Y6Si2AsTe3 (C2/m, no. 12) by r2SCAN+rVV10 → real part of the dielectric function at 633 nm 6.9, imaginary part of the dielectric function at 633 nm 9.9
Y4GeSiS2 (I-4m2, no. 119) by r2SCAN → real part of the dielectric function at 633 nm 3.7, imaginary part of the dielectric function at 633 nm 9.9
Pd3Ag2Se2 (C2/m, no. 12) by r2SCAN → real part of the dielectric function at 633 nm -1.9, imaginary part of the dielectric function at 633 nm 14
Ag2CuSb (P4/mmm, no. 123) by r2SCAN → real part of the dielectric function at 633 nm 1.3, imaginary part of the dielectric function at 633 nm 16
BaCa2Pt2 (I4/mmm, no. 139) by r2SCAN → real part of the dielectric function at 633 nm 0.11, imaginary part of the dielectric function at 633 nm 9.6
ScHf3Ir2 (Pmc21, no. 26) by r2SCAN → real part of the dielectric function at 633 nm 7.1, imaginary part of the dielectric function at 633 nm 18
Y3Ir2Si3 (Cmcm, no. 63) by r2SCAN → real part of the dielectric function at 633 nm 4.9, imaginary part of the dielectric function at 633 nm 15
FeNi4Ir (Cmmm, no. 65) by r2SCAN → real part of the dielectric function at 633 nm -11, imaginary part of the dielectric function at 633 nm 29
V3AuC2 (P63/mmc, no. 194) by r2SCAN → real part of the dielectric function at 633 nm -6.6, imaginary part of the dielectric function at 633 nm 24
Ta4CN3 (Pm-3m, no. 221) by r2SCAN → real part of the dielectric function at 633 nm -27, imaginary part of the dielectric function at 633 nm 9.6
TiBiSb (Ima2, no. 46) by r2SCAN → real part of the dielectric function at 633 nm 9.9, imaginary part of the dielectric function at 633 nm 30
La4Bi2PN2 (C2/m) by r2SCAN+rVV10 → real part of the dielectric function at 633 nm 9.3, imaginary part of the dielectric function at 633 nm 4.2
BaCa2Mg2Sn2 (R-3m, no. 166) by r2SCAN → real part of the dielectric function at 633 nm 14, imaginary part of the dielectric function at 633 nm 20
BaCu2In (R-3m, no. 166) by r2SCAN → real part of the dielectric function at 633 nm -8.7, imaginary part of the dielectric function at 633 nm 10
Pd2ZnAl4 (P4/mmm, no. 123) by r2SCAN → real part of the dielectric function at 633 nm 0.94, imaginary part of the dielectric function at 633 nm 16
BaMo6S8 (R-3) by r2SCAN → real part of the dielectric function at 633 nm 17, imaginary part of the dielectric function at 633 nm 4.7
Ni7SbAs2 (I4/mmm) by r2SCAN → real part of the dielectric function at 633 nm -5.1, imaginary part of the dielectric function at 633 nm 16
ZrAgIn (P63/mmc) by r2SCAN → real part of the dielectric function at 633 nm -2.4, imaginary part of the dielectric function at 633 nm 16
Y3Au3Zn8 (C2/m) by r2SCAN → real part of the dielectric function at 633 nm -9.9, imaginary part of the dielectric function at 633 nm 18
Ag8Ga3 (C2/m, no. 12) by r2SCAN → real part of the dielectric function at 633 nm -16, imaginary part of the dielectric function at 633 nm 14
LaRh2Al3 (P6/mmm) by r2SCAN → real part of the dielectric function at 633 nm -1.8, imaginary part of the dielectric function at 633 nm 10
YbMnSb2 (P4/nmm, no. 129) by r2SCAN → real part of the dielectric function at 633 nm 2.1, imaginary part of the dielectric function at 633 nm 12
Sn3Se4 (R-3m, no. 166) by r2SCAN+rVV10 → real part of the dielectric function at 633 nm 16, imaginary part of the dielectric function at 633 nm 4.8
Ba4O3 (R-3m, no. 166) by r2SCAN+rVV10 → real part of the dielectric function at 633 nm 1.8, imaginary part of the dielectric function at 633 nm 1.4